DFT results

crystal & space group & system & theory & remark & result \\
\hline
Ce2Si7 & Cmmm & (110) surface, 17.1 Å film & r2SCAN & - & electron work function 4.3 eV \\
BaAs2O6 & C2/c & (010) surface, ending in 2 O over As & r2SCAN & - & perpendicular relaxation of the outermost oxygen atoms away from the slab's central plane -0.06 angstrom \\
PtSrAsO₆ & P312 & - & r2SCAN & - & volume dependence of the magnetic moment, ∂ln m/∂ln V 0.07; bulk modulus 106 GPa \\
Y₃Si₂ & R3̄m & - & rVV10 & - & wavenumber of the lowest-lying optical phonon at the Brillouin zone centre (negative if imaginary) 73.13 cm⁻¹ \\
K₃CsS₂ & I4̄2d & - & PBE0 & - & calculated band gap 3.7 eV \\
Na3Li2AlSi2O8 & Cmce & - & r2SCAN & - & average Bader volume of Na 8.4 Å3; average Bader volume of Li 3.2 Å3; average Bader volume of Al 3.5 Å3; average Bader volume of Si 2.8 Å3; average Bader volume of O 17.7 Å3 \\
Sn₃Ru₂CoSc₃ & P6̄2m & 99Ru Mössbauer resonance & r2SCAN & - & Ru isomer shift relative to Ru metal -0.27 mm/s; Ru quadrupole coupling constant 0.56 mm/s; Vzz(Ru) 7.25 ×10²¹ V/m²; η of the EFG at Ru 0.00 \\
FeGeF₆ & P1̄ & - & r2SCAN+U & - & electron DOS effective mass 0.61 m_e; CB effective density of states at 300 K 1.2e+19 cm⁻³; gap to the next-higher conduction band in the same spin channel 0.44 eV; effective hole mass for density of states calculations 29 m_e; effective density of states in the valence band at 300 K 3.9e+21 cm⁻³; separation of the two highest valence bands in the VBM spin channel 2.00 eV \\
InMg₂AgS₄ & I4̄2m & substitutional Ce on the Ag site, under the most favorable growth conditions for the defect & r2SCAN with HSE06 band edges & further charges may be stable & E_form at the VBM (q = +3) 0.03 eV; E_form at the VBM (q = +2) -0.56 eV; E_form at the VBM (q = +1) 1.62 eV \\
Zr₃La₄O₁₂ & P1 & - & r2SCAN & - & hull distance 65 meV per atom; cohesive energy 7.24 eV per atom; D_calc 6.07 g/cc \\
BaSr2Sc2O6 & I4/mmm & - & LDA & - & calculated Eg^dir 1.931 eV \\
MnLa₂BaSe₅ & I4/mcm & - & r2SCAN+rVV10 & - & Vzz(Ba) -2.37 ×10²¹ V/m²; η of the EFG at Ba 0.00; Ba quadrupolar coupling constant CQ (absolute value) 13.5 MHz; Ba NQR frequency ν_NQR (highest line) 6.76 MHz; Vzz(La) -3.61 ×10²¹ V/m²; η of the EFG at La 0.31 \\
Al₇Ga₂W₂ & C2/m & - & r2SCAN & - & Al 3p electron count per atom (filled states) 2.0; normalized first moment of the occupied Al 3p projected density of states about EF -4.41 eV \\
C₅H₄N₂O₃S₂ & P1̄ & - & PET-MAD-S 1.6+D3(BJ) (machine-learned potential) & - & wavenumber of the lowest-lying optical phonon at the Brillouin zone centre (negative if imaginary) 59.53 cm⁻¹ \\
CsCuF3 & I4/mcm & - & PET-MAD-S 1.6 (machine-learned potential) & - & Hill shear modulus 20.84 GPa; Young's modulus E in the Hill approximation 53.18 GPa; C11 58.43 GPa; C12 10.85 GPa; C13 31.64 GPa; C33 135.4 GPa \\
BaSiF₆ & Fm3̄m & (001)-oriented surface, t_film = 12.8 Å & LDA & - & surface ionization energy 8.5 eV \\